With r2SCAN+SOC, we obtain for AgCdInS₃ (space group Cm, monoclinic) (remark: The undoped crystal's own electrons and holes change the coefficient by 10 μV/K or more up to 10¹⁸ per cm³ at 600 K and up to 10¹⁹ at 900 K, and the second set's often at heavier doping and lower temperature too. Those values, of which some even have their sign reversed, hang on the gap, and on giving electrons and holes the same relaxation time. r2SCAN usually makes a gap too narrow. HSE06 gives these bands a gap of 1.25 eV) a Seebeck coefficient along the most conductive principal axis at 600 K without doping of -119 μV/K, a Seebeck coefficient along the most conductive principal axis at 900 K without doping of -62 μV/K, a Seebeck coefficient S of the undoped material at 600 K along the axis of second-highest conductivity of -438 μV/K, a Seebeck coefficient S of the undoped material at 900 K along the axis of second-highest conductivity of -311 μV/K, a Seebeck coefficient α without doping (third most conductive axis, T = 600 K) of -533 μV/K and a Seebeck coefficient α without doping (third most conductive axis, T = 900 K) of -377 μV/K.